First-principles data

At the r²SCAN level, PdRh<sub>2</sub>Si (space group P4/mmm, #123) shows a lightness (L*) of 82, a CIELAB a* (+ red, − green) of 1, a CIE 1976 b* coordinate of 4 and a metric chroma C*<sub>ab</sub> of 4.
At the r²SCAN level, SnAu<sub>6</sub>Ba<sub>2</sub>Si (space group R-3m, #166) shows a lightness (L*) of 81, a CIELAB a* (+ red, − green) of -1, a CIE 1976 b* coordinate of 5 and a metric chroma C*<sub>ab</sub> of 5.
According to r²SCAN, Pt<sub>2</sub>Ca<sub>4</sub>N (space group I4/mmm, #139) has a lightness (L*) of 68, a CIELAB a* (+ red, − green) of 3, a CIE 1976 b* coordinate of -1 and a metric chroma C*<sub>ab</sub> of 3.
At the r²SCAN level, V2NiCu (space group P4/mmm) shows a lightness (L*) of 78, a CIELAB a* (+ red, − green) of 5, a CIE 1976 b* coordinate of -4 and a metric chroma C*<sub>ab</sub> of 6.
At the r²SCAN level, Y2In3 (space group Fdd2) shows a lightness (L*) of 77, a CIELAB a* (+ red, − green) of 3, a CIE 1976 b* coordinate of 4 and a metric chroma C*<sub>ab</sub> of 5.
According to r²SCAN, In<sub>3</sub>Ir<sub>2</sub> (space group P-3m1, #164) has a lightness (L*) of 73, a CIELAB a* (+ red, − green) of -2, a CIE 1976 b* coordinate of 9 and a metric chroma C*<sub>ab</sub> of 9.
According to r²SCAN, Sc3MgPt4 (space group P4/mmm) has a lightness (L*) of 80, a CIELAB a* (+ red, − green) of 4, a CIE 1976 b* coordinate of 32 and a metric chroma C*<sub>ab</sub> of 32.
At the r²SCAN level, ScCaP (space group I4/mmm, #139) shows a lightness (L*) of 57, a CIELAB a* (+ red, − green) of 3, a CIE 1976 b* coordinate of -15 and a metric chroma C*<sub>ab</sub> of 15.
At the r²SCAN level, Fe<sub>6</sub>Hf<sub>5</sub>Sc (space group Immm, #71) shows a lightness (L*) of 76, a CIELAB a* (+ red, − green) of 6, a CIE 1976 b* coordinate of 0.00 and a metric chroma C*<sub>ab</sub> of 6.
According to r²SCAN, AuRhLa<sub>3</sub> (space group Cmcm, #63) has a lightness (L*) of 77, a CIELAB a* (+ red, − green) of 4, a CIE 1976 b* coordinate of 12 and a metric chroma C*<sub>ab</sub> of 13.
At the r²SCAN level, Sc2TiAuO (space group P4/mmm) shows a lightness (L*) of 78, a CIELAB a* (+ red, − green) of -2, a CIE 1976 b* coordinate of 4 and a metric chroma C*<sub>ab</sub> of 4.
At the r²SCAN level, Rh<sub>2</sub>MgP (space group Cmcm, #63) shows a lightness (L*) of 70, a CIELAB a* (+ red, − green) of 1, a CIE 1976 b* coordinate of -1 and a metric chroma C*<sub>ab</sub> of 1.
At the r²SCAN level, Ti2NbGa3 (space group Cmmm) shows a lightness (L*) of 75, a CIELAB a* (+ red, − green) of 1, a CIE 1976 b* coordinate of 2 and a metric chroma C*<sub>ab</sub> of 2.
According to r²SCAN, Cu<sub>3</sub>Mg<sub>2</sub>Y (space group P6<sub>3</sub>/mmc, #194) has a lightness (L*) of 82, a CIELAB a* (+ red, − green) of 6, a CIE 1976 b* coordinate of 12 and a metric chroma C*<sub>ab</sub> of 13.
At the r²SCAN level, Sn<sub>3</sub>Pt<sub>2</sub>RhY<sub>3</sub> (space group P-62m, #189) shows a lightness (L*) of 74, a CIELAB a* (+ red, − green) of 1, a CIE 1976 b* coordinate of 2 and a metric chroma C*<sub>ab</sub> of 2.
According to r²SCAN, ZrHf<sub>2</sub>Ca<sub>3</sub>As<sub>6</sub> (space group C2/m, #12) has a lightness (L*) of 71, a CIELAB a* (+ red, − green) of 0.00, a CIE 1976 b* coordinate of 18 and a metric chroma C*<sub>ab</sub> of 18.
According to r²SCAN, SnGaAu (space group P-1, #2) has a lightness (L*) of 87, a CIELAB a* (+ red, − green) of -1, a CIE 1976 b* coordinate of 0.00 and a metric chroma C*<sub>ab</sub> of 1.
According to r²SCAN, Sc2WRh5B2 (space group P4/mbm) has a lightness (L*) of 73, a CIELAB a* (+ red, − green) of 1, a CIE 1976 b* coordinate of -4 and a metric chroma C*<sub>ab</sub> of 4.
At the r²SCAN level, In<sub>2</sub>CuPd<sub>4</sub>Y (space group R-3m, #166) shows a lightness (L*) of 76, a CIELAB a* (+ red, − green) of 5, a CIE 1976 b* coordinate of 10 and a metric chroma C*<sub>ab</sub> of 12.
At the r²SCAN level, NbV2 (space group P63/mmc) shows a lightness (L*) of 84, a CIELAB a* (+ red, − green) of -2, a CIE 1976 b* coordinate of 3 and a metric chroma C*<sub>ab</sub> of 4.
At the r²SCAN level, NiYP (space group P-6m2, #187) shows a lightness (L*) of 71, a CIELAB a* (+ red, − green) of 6, a CIE 1976 b* coordinate of 22 and a metric chroma C*<sub>ab</sub> of 23.
According to r²SCAN+rVV10, ZrSiTe (zirconium silicon telluride) (space group P4/nmm, #129) has a lightness (L*) of 69, a CIELAB a* (+ red, − green) of -2, a CIE 1976 b* coordinate of -3 and a metric chroma C*<sub>ab</sub> of 3.
At the r²SCAN level, AlZn<sub>2</sub>LaGe (space group P4/nmm, #129) shows a lightness (L*) of 79, a CIELAB a* (+ red, − green) of 0.00, a CIE 1976 b* coordinate of 0.00 and a metric chroma C*<sub>ab</sub> of 0.00.
According to r²SCAN, Au<sub>4</sub>Ag<sub>3</sub>La<sub>2</sub> (space group Fmmm, #69) has a lightness (L*) of 78, a CIELAB a* (+ red, − green) of 2, a CIE 1976 b* coordinate of 8 and a metric chroma C*<sub>ab</sub> of 8.
According to r²SCAN, ZrTiMoPd (space group F-43m) has a lightness (L*) of 79, a CIELAB a* (+ red, − green) of 7, a CIE 1976 b* coordinate of -6 and a metric chroma C*<sub>ab</sub> of 9.
At the r²SCAN level, MnTcCeSi<sub>2</sub> (space group I-4m2, #119) shows a lightness (L*) of 77, a CIELAB a* (+ red, − green) of -2, a CIE 1976 b* coordinate of 6 and a metric chroma C*<sub>ab</sub> of 6.
According to r²SCAN, AgRh<sub>2</sub>Si (space group P4/mmm, #123) has a lightness (L*) of 77, a CIELAB a* (+ red, − green) of 4, a CIE 1976 b* coordinate of 5 and a metric chroma C*<sub>ab</sub> of 6.
At the r²SCAN level, Ga<sub>4</sub>Ru<sub>5</sub>Ta (space group P4/mmm, #123) shows a lightness (L*) of 74, a CIELAB a* (+ red, − green) of -2, a CIE 1976 b* coordinate of -1 and a metric chroma C*<sub>ab</sub> of 2.
At the r²SCAN level, Bi<sub>2</sub>Ag<sub>9</sub>Sr (space group R-3m, #166) shows a lightness (L*) of 84, a CIELAB a* (+ red, − green) of 0.00, a CIE 1976 b* coordinate of 10 and a metric chroma C*<sub>ab</sub> of 10.
According to r²SCAN+rVV10, MoNb<sub>2</sub>Te<sub>6</sub> (space group C2/m, #12) has a lightness (L*) of 71, a CIELAB a* (+ red, − green) of -2, a CIE 1976 b* coordinate of 1 and a metric chroma C*<sub>ab</sub> of 2.
At the r²SCAN level, Zn<sub>2</sub>CuTi<sub>3</sub> (space group P4/mmm, #123) shows a lightness (L*) of 75, a CIELAB a* (+ red, − green) of 2, a CIE 1976 b* coordinate of -2 and a metric chroma C*<sub>ab</sub> of 3.
According to r²SCAN, Cu<sub>2</sub>Pt<sub>6</sub>Rh (space group P4<sub>2</sub>/mnm, #136) has a lightness (L*) of 88, a CIELAB a* (+ red, − green) of 0.00, a CIE 1976 b* coordinate of 3 and a metric chroma C*<sub>ab</sub> of 3.